Computed values

1. Al6Sc5Zr in Immm: DFT (r2SCAN) mean Bader charge (Sc) 1.28 e, mean Bader charge (Zr) 0.70 e, mean Bader charge (Al) -1.18 e
2. Y3Zn9Al2 in Immm, (100) surface, ending in Y3Zn9Al2 over Y3Zn9Al2: DFT (r2SCAN) work function 4.14 eV
3. CaRh4Th in F-43m: DFT (r2SCAN) states at the Fermi level 0.51 per eV per atom
4. Ca3RuO6 in R-3: DFT (r2SCAN) shear modulus 45 GPa, Young's modulus 118 GPa
5. ordered CdTe0.25Se0.75 in Pmm2, (010) facet, terminated by CdSe over CdSe and CdTe and, on the other side, terminated by CdSe over CdTe: r²SCAN+rVV10 mean surface energy 0.46 J/m², mean tensile surface stress averaged over directions 0.2 N/m
6. Ba2BiO6Sc in R-3, biaxially strained by -1% in the (0001) plane: hybrid DFT (HSE06) (remark: doubtful) calculated band gap 3.76 eV
7. Co2IrNi2 in C2/m: r²SCAN+SOC magnetic anisotropy constant 9.53 MJ/m³, magnetic anisotropy energy 0.86 meV per magnetic atom, magnetic anisotropy field 19 T, magnetic hardness parameter 2.74, bound on the energy product 317 kJ/m³, spin magnetisation 1.26 T
8. Ac2KS6U in R3: r²SCAN+rVV10 other spins edge below the valence band top 0.59 eV, other spins edge above the conduction band bottom 0.46 eV
9. CaCo2La in Amm2: DFT (r2SCAN) elastic constant (C44) 24.4 GPa, elastic constant (C55) 19.2 GPa, elastic constant (C66) 24.4 GPa
10. F2HMn2O3P in Pnma, 600 K: r²SCAN+U frequency below which heat is carried in 100 nm grains (50%) 61 cm-1, frequency below which heat is carried in 100 nm grains (90%) 218 cm-1
11. Mo4N5Ta in Amm2, N_{i}^{0} center, 50-site supercell: DFT (r2SCAN) density of states within about 0.4 eV of the Fermi level 0.460 states/eV per atom
12. monoclinic vanadium pentoxide (001) on cubic boron phosphide (111)B: r²SCAN+rVV10 work of separation 1.53 J/m², shortest distance across 1.32 Å, interface dipole 2.14 eV
13. B6Mg4O13 in I-43m: hybrid DFT (HSE06) calculated band gap 6.76 eV
14. Zr3Cu2Zn in P4/mmm: DFT (r2SCAN) interband ε2 (0.5 eV) 64, interband ε2 (0.75 eV) 47, interband ε2 (1 eV) 40, interband ε2 (1.25 eV) 27, interband ε2 (1.5 eV) 21, interband ε2 (2 eV) 19
15. ordered ZnTe0.2Se0.8 in I-4m2: G0W0 with spin-orbit coupling calculated band gap 2.22 eV
16. ZrZn/cadmium selenide (10-10) contact: r²SCAN with HSE06 band edges (remark: this method failed its lab check) electron barrier -0.04 eV, hole barrier 1.45 eV